Calculations on Ga₅Ge₂Bi in R-3m, No. 166 with r²SCAN yield a conventional cell volume (hexagonal axes, 24 atoms) of 500.6 Å³. Calculations on Ti₃InN in Cmmm, No. 65 with r²SCAN yield a conventional cell volume (20 atoms) of 305.4 Å³. With r²SCAN+rVV10, we obtain for VCrB₈ in P2/m, No. 10 a conventional cell volume of 75.10 Å³ and a number of formula units Z of 1. With GGA-PBE, we obtain for RuCoNiSi6 in I4mm a conventional cell volume of 247.2 Å³ and a number of formula units Z of 2. Calculations on NiCu2 in P-62m with EAM (force field) yield a conventional cell volume (9 atoms) of 107.8 Å³. With GGA-PBE, we obtain for wurtzite ZnO a conventional cell volume of 49.64 Å³, a number of atoms in the cell of 4 and a volume per atom of 12.41 Å³. With MACE-MPA-0+D3(BJ) (machine-learned potential), we obtain for ordered PbZr₀.₅Ti₀.₅O₃ in Amm2, No. 38 a conventional cell volume of 280.0 Å³ and a number of atoms in the cell of 20. With r²SCAN, we obtain for Rb₂Pd(NO₂)₂Cl₂ in Cmce, No. 64 a conventional cell volume of 899.4 Å³ and a number of formula units Z of 4. Calculations on TlInB₂O₆ in R-3, No. 148 with GGA-PBEsol yield a conventional cell volume (hexagonal axes, 30 atoms) of 329.9 Å³. With SevenNet-l3i5 (machine-learned potential), we obtain for ordered Mg₀.₂₅Cd₀.₂₅Zn₀.₅O in Pm, No. 6 a conventional cell volume (8 atoms) of 107.5 Å³. With rSCAN, we obtain for MoWC2 in P-3m1 a conventional cell volume of 41.92 Å³ and a number of atoms in the cell of 4. With SevenNet-l3i5 (machine-learned potential), we obtain for delafossite PtCoO₂ a conventional cell volume (hexagonal axes) of 126.7 Å³ and a number of atoms in the cell of 12. With r²SCAN+rVV10, we obtain for Rb₂Zn₂Te₂S in C2/m, No. 12 a conventional cell volume (Z = 2) of 431.5 Å³. Calculations on Zn₂Cd₃Sn₃O₈ in P4mm, No. 99 with rev-vdW-DF2 yield a conventional cell volume of 262.5 Å³, a number of atoms in the cell of 16 and a volume per atom of 16.41 Å³. With r²SCAN+rVV10, we obtain for SmIrIn₂ in Cmcm, No. 63 a conventional cell volume (16 atoms) of 352.3 Å³. Calculations on In₂AlP₂Sb in P-3m1, No. 164 with r²SCAN yield a conventional cell volume of 128.9 Å³ and a number of atoms in the cell of 6. With PET-OMat-S (machine-learned potential), we obtain for SnTaGe₂ in P3m1, No. 156 a conventional cell volume (12 atoms) of 291.8 Å³. With r²SCAN, we obtain for ordered Ba₀.₅Ca₀.₅Si₂ in I-4m2, No. 119 a conventional cell volume (12 atoms) of 277.2 Å³. With r²SCAN+rVV10, we obtain for V₃Te₄Se₂ in C2/m, No. 12 a conventional cell volume of 439.9 Å³, a number of atoms in the cell of 18 and a volume per atom of 24.44 Å³. Calculations on CeZrO₂S₂ in R3m, No. 160 with PBE+D3(BJ) yield a conventional cell volume (hexagonal axes, 18 atoms) of 325.7 Å³. Calculations on SnPbSi₄Ge₆ in C2, No. 5 with PET-OMat-S (machine-learned potential) yield a conventional cell volume (Z = 2) of 598.0 Å³. With GGA-PBE, we obtain for NaYAsBr in R3m, No. 160 a conventional cell volume (hexagonal axes, Z = 3) of 335.4 Å³. With B3LYP, we obtain for LuCo3 in R-3m a conventional cell volume (hexagonal axes) of 546.8 Å³ and a number of atoms in the cell of 36. With r²SCAN+U, we obtain for LuVO3 in Pnma a conventional cell volume of 219.0 Å³ and a number of formula units Z of 4. With GGA-PBEsol, we obtain for PdPtCu₂ in P4/mmm, No. 123 a conventional cell volume (Z = 1) of 52.32 Å³. With rev-vdW-DF2, we obtain for Cd₄SnS₄Te in R3m, No. 160 a conventional cell volume (hexagonal axes) of 696.7 Å³ and a number of formula units Z of 3. Calculations on In₃GaAs₂P₂ in Amm2, No. 38 with GGA-PBEsol yield a conventional cell volume of 405.6 Å³, a number of formula units Z of 2 and a volume per atom of 25.35 Å³. Calculations on Nb₅Cr₃ in P4/mmm, No. 123 with r²SCAN yield a conventional cell volume of 123.9 Å³ and a number of atoms in the cell of 8. With r²SCAN, we obtain for LiCuGa₂Se₄ in I-4, No. 82 a conventional cell volume (Z = 2) of 358.8 Å³. Calculations on PtAu₂MoO₆ in P2/c, No. 13 with r²SCAN yield a conventional cell volume of 600.8 Å³, a number of atoms in the cell of 40 and a volume per atom of 15.02 Å³. With r²SCAN, we obtain for LaPd2Ge2 in I4/mmm a conventional cell volume of 194.6 Å³ and a number of atoms in the cell of 10. With r²SCAN, we obtain for Lu₈O₁₁ in P1, No. 1 a conventional cell volume (38 atoms) of 556.3 Å³.